Simulation summary

At the PET-OMat-S (machine-learned potential) level, Al1 Co1 Cu1 [F-43m, no. 216] shows a unit cell volume (Z = 4) of 168.8 Å³ and a volume per atom of 14.07 Å³.
According to GFN1-xTB (tight binding), luzonite AlGa3As4 [P-43m] has a unit cell volume of 187.2 Å³, a number of atoms in the cell of 8 and a volume per atom of 23.41 Å³.
According to PET-OMAD-S (machine-learned potential), Hg6 Se1 Te5 [P2/m, no. 10] has a unit-cell volume of 319.1 Å³, a number of atoms in the cell of 12 and a volume per atom of 26.59 Å³.
At the PBEsol level, TiTa4VC4 [C2/m] shows a unit-cell volume of 238.5 Å³, a number of formula units Z of 2 and a volume per atom of 11.92 Å³.
According to r2SCAN, Al1 Ca1 [Cmcm, no. 63] (remark: doubtful: it relaxed to a cell whose proportions differ from the given one's by over 8%) has a unit cell volume (Z = 4) of 223.4 Å³ and a volume per atom of 27.93 Å³.
According to r2SCAN+U, HfW2O8 [P-3m1] has a conventional cell volume of 183.7 Å³, a number of formula units Z of 1 and a volume per atom of 16.70 Å³.
According to PBEsol, Ir1 Nb3 Pt2 [P4/mmm, no. 123] has a unit cell volume of 94.61 Å³ and a number of atoms in the cell of 6.
According to rev-vdW-DF2, Mo1 Re1 Se4 [P-6m2, no. 187] has a cell volume (6 atoms) of 121.6 Å³.